Computed values

Crystal, Space group, Functional, Result
VO(HPO4)·2H2O, #14, r2SCAN+U+rVV10, elastic constant (C44) 51.3 GPa; elastic constant (C55) 15.2 GPa; elastic constant (C66) 24.5 GPa; elastic constant (C15) 8.2 GPa; elastic constant (C25) 10.0 GPa; elastic constant (C35) 5.9 GPa
La5Bi2O12, #12, r²SCAN, elastic constant (C46) 2.8 GPa
La2NiRh2, #71, r²SCAN, elastic constant (C44) 3.1 GPa; elastic constant (C55) 6.1 GPa; elastic constant (C66) 27.3 GPa
Hf3ZrCu2, P4mm, r²SCAN, elastic constant (C11) 207 GPa; elastic constant (C12) 72.3 GPa; elastic constant (C13) 96.0 GPa; elastic constant (C33) 171 GPa; elastic constant (C44) 68.8 GPa; elastic constant (C66) 47.2 GPa